rubidium cerium thorium selenide Rb3Ce3ThSe8 (R-3m)
functional: r2SCAN+rVV10
electron effective mass: 17.00 m_e

RbHB2P2O9 (P21/c), temp. 300 K
functional: DFT-r2SCAN
cutoff frequency for 50% of the phonon heat transport in 100 nm grains: 165 cm^-1
cutoff frequency for 90% of the phonon heat transport in 100 nm grains: 511 cm^-1

manganese fluoride MnF6 (P-1)
functional: r2SCAN+U+rVV10
magnetic moment on the manganese atom: 1.80 Bohr magnetons

ordered Hg0.5Zn0.5C2N2S2 (I-4)
functional: AM05+U
calculated lowest direct band-gap energy E_dir: 2.796 eV